calcium niobium oxide Ca$_{2}$NbO$_{4}$ [I4/mmm] | PBEsol | cell volume (14 atoms) 186.1 Å³
C3 Ge2 [C2/m] | r2SCAN | cell volume (Z = 4) 217.4 Å³ | volume per atom 10.87 Å³
potassium lanthanum indium telluride KLa$_{3}$In$_{2}$Te$_{3}$ [P3m1] | r2SCAN+rVV10 | cell volume 309.7 Å³ | number of formula units Z 1
yttrium indium nitride Y$_{2}$InN$_{3}$ [P-3m1] | r2SCAN | cell volume 83.63 Å³ | number of formula units Z 1 | volume per atom 13.94 Å³
delafossite CuGaO2 [R-3m] | PET-MAD-S 1.6 (machine-learned potential) | cell volume (hexagonal axes, 12 atoms) 130.9 Å³
sodium lithium aluminum oxide Na$_{4}$LiAlO$_{4}$ [C2/c] | PBE | cell volume (40 atoms) 522.0 Å³
Ti-Au compound TiAu$_{4}$ [I4/m] | AM05 | cell volume 164.3 Å³ | number of atoms in the cell 10
Ge1 N8 Si3 Sn2 [Pm] | SevenNet-0 (machine-learned potential) | cell volume (14 atoms) 178.5 Å³
VCdI4 [C2/m] | vdW-DF2 | cell volume 460.4 Å³ | number of atoms in the cell 12
scandium(II) oxide (ScO) [R-3m] | MACE-MPA-0+D3(BJ) (machine-learned potential) | cell volume (hexagonal axes, 12 atoms) 172.3 Å³ | volume per atom 14.35 Å³
Ag2 Be1 Li2 Mg1 S8 Si2 [P1] | r2SCANh | cell volume 317.3 Å³ | number of atoms in the cell 16 | volume per atom 19.83 Å³
WMoSi4 [P6222] | PBE | cell volume 245.0 Å³ | number of atoms in the cell 18 | volume per atom 13.61 Å³
S2 Se1 Zn3 [P3m1] | r2SCAN | cell volume (Z = 2) 246.9 Å³
Ba-Sn compound BaSn$_{2}$ [P6/mmm] | MACE-MPA-0 (machine-learned potential) | cell volume 110.6 Å³ | number of atoms in the cell 3
CuPt-ordered In$_{2}$AsSb [R3m] | PET-OMAD-S (machine-learned potential) | cell volume (hexagonal axes) 376.7 Å³ | number of atoms in the cell 12
indium monoiodide (InI) [Cmcm] | PET-OMat-S (machine-learned potential) | cell volume 312.5 Å³ | number of atoms in the cell 8
Pb3 S1 Te2 [P-3m1] | r2SCAN | cell volume (6 atoms) 191.5 Å³
Ta-Mo compound Ta$_{3}$Mo [Cmcm] | r2SCAN | cell volume 277.7 Å³ | number of atoms in the cell 16
Mg2Ir3Si [P63/mmc] | r2SCAN | cell volume (Z = 2) 184.2 Å³
Ca1 I3 P1 Zn2 [Pm] | PET-OMAD-S+D3(BJ) (machine-learned potential) | cell volume (Z = 1) 202.7 Å³
hafnium molybdenum boride HfMoB$_{2}$ [Amm2] | r2SCAN | cell volume (8 atoms) 91.20 Å³
Ge3 Mg1 O6 Zn2 [P3m1] | PBE | cell volume 188.2 Å³ | number of atoms in the cell 12
As4 Cd1 Ga4 S1 [R3m] | r2SCAN | cell volume (hexagonal axes) 697.5 Å³ | number of atoms in the cell 30 | volume per atom 23.25 Å³
Cs1 F1 S2 Th1 [P2$_{1}$/m] | PET-MAD-S 1.6 (machine-learned potential) | cell volume 319.6 Å³ | number of atoms in the cell 10 | volume per atom 31.96 Å³
Ir2AsO5 [P21/c] | r2SCAN+rVV10 | cell volume (Z = 8) 748.2 Å³
sodium telluride Na$_{2}$Te$_{5}$ [C2/m] | PET-OMAD-S (machine-learned potential) (remark: doubtful: it relaxed to a cell whose proportions differ from the given one's by over 8%) | cell volume (Z = 2) 451.8 Å³
Ga4AlPSb4 [R3m] | r2SCAN | cell volume (hexagonal axes) 816.1 Å³ | number of atoms in the cell 30
Ba3 S1 Se3 Sr3 Te2 [Cm] | r2SCAN | cell volume 850.4 Å³ | number of atoms in the cell 24
hafnium zirconium titanium sulfide HfZr$_{2}$TiS$_{8}$ [P-42m] | PBE | cell volume 241.2 Å³ | number of formula units Z 1 | volume per atom 20.10 Å³
Ca1 O8 Te1 Zr2 [Cmmm] | SevenNet-l3i5+D3(BJ) (machine-learned potential) | cell volume (Z = 2) 313.8 Å³
double perovskite Ba$_{2}$LuSbO$_{6}$ | HSE06 | cell volume 584.0 Å³ | number of atoms in the cell 40
C1 Hf3 N2 Ti3 [P31m] | r2SCAN+D3(BJ)-ATM | cell volume 127.2 Å³ | number of atoms in the cell 9